First-principles data

crystal & space group & functional & remark & result \\
\hline
Fe$_{4}$CoNi$_{5}$ & P4/mmm & EAM (force field) & - & conventional cell volume (10 atoms) 112.5 Å³ \\
Mn$_{2}$Cu & Immm & r2SCAN & - & conventional cell volume (Z = 2) 80.28 Å³ \\
Li$_{3}$Au$_{4}$Zn & P4/mmm & GAM & doubtful: it relaxed to a cell whose proportions differ from the given one's by over 8% & cell volume 134.3 Å³; number of formula units Z 1 \\
In2NAs & Pmc21 & PET-OMat-S (machine-learned potential) & - & unit cell volume (8 atoms) 176.0 Å³ \\
Ag$_{2}$Pd$_{3}$Se$_{6}$ & C2/m & r2SCAN & - & unit-cell volume 465.7 Å³; number of formula units Z 2; volume per atom 21.17 Å³ \\
δ-dierbium trisulfide & P2$_{1}$/m & BLYP & - & volume of the unit cell (30 atoms) 736.2 Å³ \\
PtCo2Al & I-4m2 & MACE-MPA-0 (machine-learned potential) & - & unit-cell volume 102.2 Å³; number of atoms in the cell 8 \\
Pb$_{2}$MgSeTe$_{2}$ & I4mm & PBE & - & unit cell volume 370.8 Å³; number of atoms in the cell 12 \\